First-principles data

* titanium monosilicide [Cmmm, #65]: DFT-r2SCAN cell volume 57.58 Å³, number of formula units Z 2
* DyH2 [Fm-3m]: DFT-r2SCAN cell volume V (Z = 4) 139.1 Å³